Calculated properties

- pyrochlore Er2Pd2O7: r²SCAN unit-cell volume (Z = 8) 1023 Å³
- ZnSiS3 (space group R3c): MACE-MPA-0 (machine-learned potential) conventional cell volume (hexagonal axes, 30 atoms) 523.3 Å³, volume per atom 17.44 Å³
- PdNi5 (space group P-6m2): OFR2 conventional cell volume 67.74 Å³, number of formula units Z 1
- tetragonal LaRu2In2C (space group No. 123): HSE06 unit cell volume 109.1 Å³, number of formula units Z 1
- triclinic MoCo2Al2Ge3 (space group No. 2): r²SCAN volume of the unit cell 226.7 Å³, number of formula units Z 2
- Cs2Au2CdBi2 (space group Ibam): r²SCAN cell volume V 1181 Å³, number of atoms in the cell 28
- Zr6PtPd (space group Pm-3): TM volume of the unit cell (Z = 1) 160.2 Å³
- monoclinic Al4TeSeS2 (space group No. 6): PET-OMat-S (machine-learned potential) unit cell volume 216.0 Å³, number of formula units Z 1
- monoclinic IO2F (space group No. 9): SevenNet-0+D3(BJ) (machine-learned potential) volume of the conventional unit cell (16 atoms) 260.2 Å³
- hexagonal Zr2CoAs2 (space group No. 194): MS-PBEl unit cell volume (10 atoms) 173.0 Å³
- Na3Ba2NpO6 (space group C2/m): r2SCAN+U unit cell volume 409.7 Å³, number of atoms in the cell 24
- MgSiO3 (space group Pbcn): r²SCAN cell volume V (40 atoms) 430.0 Å³, volume per atom 10.75 Å³